{"compound": "2H-YCuO₂", "space_group": "P6₃/mmc, no. 194", "method": "r²SCAN", "entropy of lattice vibrations at 50 K [J/(mol K)]": 10.0, "entropy of lattice vibrations at 100 K [J/(mol K)]": 30.4, "entropy of lattice vibrations at 200 K [J/(mol K)]": 67.6, "entropy of lattice vibrations at 298 K [J/(mol K)]": 97.6, "entropy of lattice vibrations at 600 K [J/(mol K)]": 159.6, "entropy of lattice vibrations at 1000 K [J/(mol K)]": 208.4}
{"compound": "BaZn2As2", "space_group": "P-3m1", "method": "r²SCAN", "entropy of lattice vibrations at 50 K [J/(mol K)]": 25.5, "entropy of lattice vibrations at 100 K [J/(mol K)]": 76.0, "entropy of lattice vibrations at 200 K [J/(mol K)]": 149.5, "entropy of lattice vibrations at 298 K [J/(mol K)]": 197.0, "entropy of lattice vibrations at 600 K [J/(mol K)]": 282.5, "entropy of lattice vibrations at 1000 K [J/(mol K)]": 346.0}
{"compound": "Y₃InO₆", "space_group": "R3̄, no. 148", "method": "r²SCAN", "entropy of lattice vibrations at 50 K [J/(mol K)]": 10, "entropy of lattice vibrations at 100 K [J/(mol K)]": 45, "entropy of lattice vibrations at 200 K [J/(mol K)]": 129, "entropy of lattice vibrations at 298 K [J/(mol K)]": 202, "entropy of lattice vibrations at 600 K [J/(mol K)]": 357, "entropy of lattice vibrations at 1000 K [J/(mol K)]": 480}
{"compound": "kieserite-type NiSeO₄·H₂O", "method": "r2SCAN+U", "entropy of lattice vibrations at 50 K [J/(mol K)]": 9.0, "entropy of lattice vibrations at 100 K [J/(mol K)]": 34.2, "entropy of lattice vibrations at 200 K [J/(mol K)]": 90.9, "entropy of lattice vibrations at 298 K [J/(mol K)]": 139.5, "entropy of lattice vibrations at 600 K [J/(mol K)]": 252.0, "entropy of lattice vibrations at 1000 K [J/(mol K)]": 348.3}
{"compound": "CdAl₄P₄Se", "space_group": "R3m, no. 160", "method": "r²SCAN", "entropy of lattice vibrations at 50 K [J/(mol K)]": 25, "entropy of lattice vibrations at 100 K [J/(mol K)]": 74, "entropy of lattice vibrations at 200 K [J/(mol K)]": 172, "entropy of lattice vibrations at 298 K [J/(mol K)]": 250, "entropy of lattice vibrations at 600 K [J/(mol K)]": 410, "entropy of lattice vibrations at 1000 K [J/(mol K)]": 534}
{"compound": "K₃NpO₄(OH)₂·2H₂O", "space_group": "P2₁/c, no. 14", "method": "r²SCAN", "entropy of lattice vibrations at 50 K [J/(mol K)]": 38, "entropy of lattice vibrations at 100 K [J/(mol K)]": 113, "entropy of lattice vibrations at 200 K [J/(mol K)]": 250, "entropy of lattice vibrations at 298 K [J/(mol K)]": 353, "entropy of lattice vibrations at 600 K [J/(mol K)]": 578, "entropy of lattice vibrations at 1000 K [J/(mol K)]": 767}
{"compound": "AuPClF3", "space_group": "Pnma", "method": "r2SCAN+rVV10", "entropy of lattice vibrations at 50 K [J/(mol K)]": 36.6, "entropy of lattice vibrations at 100 K [J/(mol K)]": 78.6, "entropy of lattice vibrations at 200 K [J/(mol K)]": 141.0, "entropy of lattice vibrations at 298 K [J/(mol K)]": 185.4, "entropy of lattice vibrations at 600 K [J/(mol K)]": 276.0, "entropy of lattice vibrations at 1000 K [J/(mol K)]": 348.6}
{"compound": "BaYAgTe₃", "space_group": "Cmcm, no. 63", "method": "r2SCAN+rVV10", "entropy of lattice vibrations at 50 K [J/(mol K)]": 54.0, "entropy of lattice vibrations at 100 K [J/(mol K)]": 127.8, "entropy of lattice vibrations at 200 K [J/(mol K)]": 222.0, "entropy of lattice vibrations at 298 K [J/(mol K)]": 280.2, "entropy of lattice vibrations at 600 K [J/(mol K)]": 383.4, "entropy of lattice vibrations at 1000 K [J/(mol K)]": 459.6}
{"compound": "W₆Co₆C", "space_group": "Fd3̄m, no. 227", "method": "r²SCAN", "entropy of lattice vibrations at 50 K [J/(mol K)]": 29, "entropy of lattice vibrations at 100 K [J/(mol K)]": 116, "entropy of lattice vibrations at 200 K [J/(mol K)]": 272, "entropy of lattice vibrations at 298 K [J/(mol K)]": 384, "entropy of lattice vibrations at 600 K [J/(mol K)]": 597, "entropy of lattice vibrations at 1000 K [J/(mol K)]": 759}
{"compound": "CrO(OH)", "space_group": "Pmn21", "method": "r2SCAN+U", "entropy of lattice vibrations at 50 K [J/(mol K)]": 0.8, "entropy of lattice vibrations at 100 K [J/(mol K)]": 5.2, "entropy of lattice vibrations at 200 K [J/(mol K)]": 22.4, "entropy of lattice vibrations at 298 K [J/(mol K)]": 41.2, "entropy of lattice vibrations at 600 K [J/(mol K)]": 88.0, "entropy of lattice vibrations at 1000 K [J/(mol K)]": 130.4}
{"compound": "SbSe", "space_group": "P3̄m1, no. 164", "method": "r2SCAN+rVV10", "entropy of lattice vibrations at 50 K [J/(mol K)]": 16.6, "entropy of lattice vibrations at 100 K [J/(mol K)]": 40.2, "entropy of lattice vibrations at 200 K [J/(mol K)]": 71.0, "entropy of lattice vibrations at 298 K [J/(mol K)]": 90.2, "entropy of lattice vibrations at 600 K [J/(mol K)]": 124.6, "entropy of lattice vibrations at 1000 K [J/(mol K)]": 150.0}
{"compound": "2H-MoSe2", "space_group": "P63/mmc", "experiment": "standard entropy = 89.1 J/(mol K) (298.15 K, low-temperature heat capacity)", "method": "r2SCAN+rVV10", "entropy of lattice vibrations at 50 K [J/(mol K)]": 6.9, "entropy of lattice vibrations at 100 K [J/(mol K)]": 24.9, "entropy of lattice vibrations at 200 K [J/(mol K)]": 60.6, "entropy of lattice vibrations at 298 K [J/(mol K)]": 86.7, "entropy of lattice vibrations at 600 K [J/(mol K)]": 136.5, "entropy of lattice vibrations at 1000 K [J/(mol K)]": 174.3}
{"compound": "BiGa2AlSe6", "space_group": "C2/c", "method": "r2SCAN+rVV10", "entropy of lattice vibrations at 50 K [J/(mol K)]": 67, "entropy of lattice vibrations at 100 K [J/(mol K)]": 158, "entropy of lattice vibrations at 200 K [J/(mol K)]": 294, "entropy of lattice vibrations at 298 K [J/(mol K)]": 385, "entropy of lattice vibrations at 600 K [J/(mol K)]": 553, "entropy of lattice vibrations at 1000 K [J/(mol K)]": 679}
{"compound": "IrO(PO4)", "space_group": "C2/c", "method": "r²SCAN", "entropy of lattice vibrations at 50 K [J/(mol K)]": 7.0, "entropy of lattice vibrations at 100 K [J/(mol K)]": 25.2, "entropy of lattice vibrations at 200 K [J/(mol K)]": 68.6, "entropy of lattice vibrations at 298 K [J/(mol K)]": 108.5, "entropy of lattice vibrations at 600 K [J/(mol K)]": 202.3, "entropy of lattice vibrations at 1000 K [J/(mol K)]": 284.2}
{"compound": "In₂SiS₃", "space_group": "P1̄, no. 2", "method": "r2SCAN+rVV10", "entropy of lattice vibrations at 50 K [J/(mol K)]": 53.4, "entropy of lattice vibrations at 100 K [J/(mol K)]": 106.8, "entropy of lattice vibrations at 200 K [J/(mol K)]": 181.2, "entropy of lattice vibrations at 298 K [J/(mol K)]": 232.2, "entropy of lattice vibrations at 600 K [J/(mol K)]": 330.6, "entropy of lattice vibrations at 1000 K [J/(mol K)]": 405.6}
{"compound": "ScIn₂S₄", "space_group": "Imma, no. 74", "method": "r²SCAN", "entropy of lattice vibrations at 50 K [J/(mol K)]": 28.0, "entropy of lattice vibrations at 100 K [J/(mol K)]": 79.8, "entropy of lattice vibrations at 200 K [J/(mol K)]": 170.1, "entropy of lattice vibrations at 298 K [J/(mol K)]": 232.4, "entropy of lattice vibrations at 600 K [J/(mol K)]": 350.0, "entropy of lattice vibrations at 1000 K [J/(mol K)]": 438.2}
{"compound": "HgZnSe2", "space_group": "Cm", "method": "r2SCAN+rVV10", "entropy of lattice vibrations at 50 K [J/(mol K)]": 39.2, "entropy of lattice vibrations at 100 K [J/(mol K)]": 79.6, "entropy of lattice vibrations at 200 K [J/(mol K)]": 137.6, "entropy of lattice vibrations at 298 K [J/(mol K)]": 175.2, "entropy of lattice vibrations at 600 K [J/(mol K)]": 243.6, "entropy of lattice vibrations at 1000 K [J/(mol K)]": 294.0}
{"compound": "BiFeSe", "space_group": "Pbca, no. 61", "method": "r²SCAN", "entropy of lattice vibrations at 50 K [J/(mol K)]": 19.5, "entropy of lattice vibrations at 100 K [J/(mol K)]": 51.3, "entropy of lattice vibrations at 200 K [J/(mol K)]": 95.7, "entropy of lattice vibrations at 298 K [J/(mol K)]": 123.9, "entropy of lattice vibrations at 600 K [J/(mol K)]": 175.5, "entropy of lattice vibrations at 1000 K [J/(mol K)]": 213.3}
{"compound": "HfZr₂Ni₄Bi₂Sb₂", "space_group": "I4̄2m, no. 121", "method": "r²SCAN", "entropy of lattice vibrations at 50 K [J/(mol K)]": 36, "entropy of lattice vibrations at 100 K [J/(mol K)]": 126, "entropy of lattice vibrations at 200 K [J/(mol K)]": 276, "entropy of lattice vibrations at 298 K [J/(mol K)]": 377, "entropy of lattice vibrations at 600 K [J/(mol K)]": 563, "entropy of lattice vibrations at 1000 K [J/(mol K)]": 702}
{"compound": "CoMn₃O₈", "space_group": "P6₃mc, no. 186", "method": "r2SCAN+U", "entropy of lattice vibrations at 50 K [J/(mol K)]": 4, "entropy of lattice vibrations at 100 K [J/(mol K)]": 23, "entropy of lattice vibrations at 200 K [J/(mol K)]": 85, "entropy of lattice vibrations at 298 K [J/(mol K)]": 155, "entropy of lattice vibrations at 600 K [J/(mol K)]": 324, "entropy of lattice vibrations at 1000 K [J/(mol K)]": 467}
{"compound": "FeTiO₃", "space_group": "P1, no. 1", "experiment": "FeTiO3 (ilmenite, R-3): standard entropy = 108.6 J/(mol K) (298 K)", "method": "r2SCAN+U", "entropy of lattice vibrations at 50 K [J/(mol K)]": 3.5, "entropy of lattice vibrations at 100 K [J/(mol K)]": 17.0, "entropy of lattice vibrations at 200 K [J/(mol K)]": 54.5, "entropy of lattice vibrations at 298 K [J/(mol K)]": 88.5, "entropy of lattice vibrations at 600 K [J/(mol K)]": 163.5, "entropy of lattice vibrations at 1000 K [J/(mol K)]": 224.5}
{"compound": "CaCu₃Co₄O₁₂", "space_group": "Im3̄, no. 204", "method": "r2SCAN+U", "entropy of lattice vibrations at 50 K [J/(mol K)]": 8, "entropy of lattice vibrations at 100 K [J/(mol K)]": 50, "entropy of lattice vibrations at 200 K [J/(mol K)]": 178, "entropy of lattice vibrations at 298 K [J/(mol K)]": 304, "entropy of lattice vibrations at 600 K [J/(mol K)]": 594, "entropy of lattice vibrations at 1000 K [J/(mol K)]": 834}
{"compound": "BiMgO₂F", "space_group": "P4mm, no. 99", "method": "r2SCAN+rVV10", "entropy of lattice vibrations at 50 K [J/(mol K)]": 11.5, "entropy of lattice vibrations at 100 K [J/(mol K)]": 34.0, "entropy of lattice vibrations at 200 K [J/(mol K)]": 78.0, "entropy of lattice vibrations at 298 K [J/(mol K)]": 114.5, "entropy of lattice vibrations at 600 K [J/(mol K)]": 191.5, "entropy of lattice vibrations at 1000 K [J/(mol K)]": 253.0}
{"compound": "PdBi", "space_group": "P63/mmc", "method": "r²SCAN", "entropy of lattice vibrations at 50 K [J/(mol K)]": 18.6, "entropy of lattice vibrations at 100 K [J/(mol K)]": 43.8, "entropy of lattice vibrations at 200 K [J/(mol K)]": 75.4, "entropy of lattice vibrations at 298 K [J/(mol K)]": 94.8, "entropy of lattice vibrations at 600 K [J/(mol K)]": 129.2, "entropy of lattice vibrations at 1000 K [J/(mol K)]": 154.6}